{"formula": "KVO6S", "sg": "P2_12_12_1, No. 19", "xc": "r2SCAN", "Raman shift of the strongest line [cm^-1]": 158, "percentage contribution of the strongest mode to the total integrated Raman intensity": 25, "absolute Raman scattering efficiency of the strongest line [×10⁻⁹ per cm per sr]": 860, "Raman scattering efficiency integrated over the whole spectrum [×10⁻⁹ per cm per sr]": 3500, "average electronic dielectric constant": 3.16}
{"formula": "Te4O9", "sg": "R-3", "xc": "r2SCAN+rVV10 and r2SCAN", "Raman shift of the strongest line [cm^-1]": 339, "percentage contribution of the strongest mode to the total integrated Raman intensity": 14, "absolute Raman scattering efficiency of the strongest line [×10⁻⁹ per cm per sr]": 480, "Raman scattering efficiency integrated over the whole spectrum [×10⁻⁹ per cm per sr]": 3500, "average electronic dielectric constant": 4.65}
{"formula": "strontium yttrium tantalum oxide (Sr2YTaO6)", "sg": "P2_1/c, No. 14", "xc": "r2SCAN", "Raman shift of the strongest line [cm^-1]": 800, "percentage contribution of the strongest mode to the total integrated Raman intensity": 18, "absolute Raman scattering efficiency of the strongest line [×10⁻⁹ per cm per sr]": 39, "Raman scattering efficiency integrated over the whole spectrum [×10⁻⁹ per cm per sr]": 220, "average electronic dielectric constant": 4.04}
{"formula": "In2TeS5", "sg": "P1, No. 1", "xc": "r2SCAN+rVV10 and r2SCAN", "Raman shift of the strongest line [cm^-1]": 71, "percentage contribution of the strongest mode to the total integrated Raman intensity": 15, "absolute Raman scattering efficiency of the strongest line [×10⁻⁹ per cm per sr]": 2100, "Raman scattering efficiency integrated over the whole spectrum [×10⁻⁹ per cm per sr]": 14000, "average electronic dielectric constant": 6.27}
{"formula": "β-B2O3", "xc": "r2SCAN", "Raman shift of the strongest line [cm^-1]": 289, "percentage contribution of the strongest mode to the total integrated Raman intensity": 75, "absolute Raman scattering efficiency of the strongest line [×10⁻⁹ per cm per sr]": 27, "Raman scattering efficiency integrated over the whole spectrum [×10⁻⁹ per cm per sr]": 36, "average electronic dielectric constant": 2.89}
{"formula": "lanthanum indium sulfide (La5InS8)", "sg": "I-4, No. 82", "xc": "r2SCAN", "Raman shift of the strongest line [cm^-1]": 240, "percentage contribution of the strongest mode to the total integrated Raman intensity": 30, "absolute Raman scattering efficiency of the strongest line [×10⁻⁹ per cm per sr]": 2100, "Raman scattering efficiency integrated over the whole spectrum [×10⁻⁹ per cm per sr]": 7100, "average electronic dielectric constant": 8.24}
{"formula": "wurtzite-stannite ZnCu2GeS4", "xc": "r2SCAN", "Raman shift of the strongest line [cm^-1]": 339, "percentage contribution of the strongest mode to the total integrated Raman intensity": 59, "absolute Raman scattering efficiency of the strongest line [×10⁻⁹ per cm per sr]": 13000, "Raman scattering efficiency integrated over the whole spectrum [×10⁻⁹ per cm per sr]": 23000, "average electronic dielectric constant": 7.71, "experiment": "ZnCu2GeS4 (phase not stated): electronic permittivity = 6.3 (Sellmeier extrapolation to infinite wavelength, spectroscopic ellipsometry)"}
{"formula": "Au2BaSiSeS3", "sg": "P1, No. 1", "xc": "r2SCAN+rVV10 and r2SCAN", "Raman shift of the strongest line [cm^-1]": 52, "percentage contribution of the strongest mode to the total integrated Raman intensity": 34, "absolute Raman scattering efficiency of the strongest line [×10⁻⁹ per cm per sr]": 2000, "Raman scattering efficiency integrated over the whole spectrum [×10⁻⁹ per cm per sr]": 6000, "average electronic dielectric constant": 6.16}